DFT-HSE06 gives Gd on Ga's site in amorphous Ga2O3 (mean over sites) (remark: this method failed its lab check; a learned potential made the glass) a (1+/0) thermodynamic transition level above the valence band edge of 0.69 eV and a (1+/0) thermodynamic transition level below the conduction band edge of 3.06 eV. DD-RSH-CAM gives antisite F on the O sublattice in Mg₂(SeO₃)F₂ [Pnma] (site 4c at 0.16 0.25 0.1) a (1+/0) thermodynamic transition level above the valence band edge of 3.56 eV, a (1+/0) thermodynamic transition level below the conduction band edge of 5.57 eV, a (0/1-) thermodynamic transition level above the valence band edge of 5.67 eV and a (0/1-) thermodynamic transition level below the conduction band edge of 3.46 eV. DFT-HSE06 gives interstitial Y in YBS₃O₁₂ [C2/c] a (3+/1+) thermodynamic transition level above the valence band edge of 2.92 eV, a (3+/1+) thermodynamic transition level below the conduction band edge of 4.65 eV, a (2-/3-) thermodynamic transition level above the valence band edge of 6.96 eV and a (2-/3-) thermodynamic transition level below the conduction band edge of 0.60 eV. DFT-HSE06 predicts that a Li interstitial in palmierite-type strontium phosphate (remark: further charges may be stable) has a (1+/0) thermodynamic transition level above the valence band edge of 6.57 eV and a (1+/0) thermodynamic transition level below the conduction band edge of 0.87 eV. DFT-HSE06 gives substitutional Fe on the Al site in Al₂BiSb [I-42d] a (0/1-) thermodynamic transition level above the valence band edge of 0.23 eV and a (0/1-) thermodynamic transition level below the conduction band edge of 1.03 eV. r2SCAN with HSE06 band edges predicts that a missing Ba atom in Ba₄Sn₃O₁₀ [I4/mmm] (site 4e at 0 0 0.3) (remark: further charges may be stable) has a (1-/2-) thermodynamic transition level above the valence band edge of 1.05 eV and a (1-/2-) thermodynamic transition level below the conduction band edge of 2.08 eV. r2SCAN+rVV10 with HSE06 band edges predicts that S vacancy in Ag2In2Se3S [C2] has a (2+/0) thermodynamic transition level above the valence band edge of 0.20 eV and a (2+/0) thermodynamic transition level below the conduction band edge of 0.97 eV. r2SCAN with HSE06 band edges gives a missing Tb atom in TbHo₃S₆ [P2₁/m] (remark: further charges may be stable; 4f levels left out) a (1+/1-) thermodynamic transition level above the valence band edge of 0.67 eV, a (1+/1-) thermodynamic transition level below the conduction band edge of 1.22 eV, a (1-/3-) thermodynamic transition level above the valence band edge of 0.95 eV and a (1-/3-) thermodynamic transition level below the conduction band edge of 0.94 eV.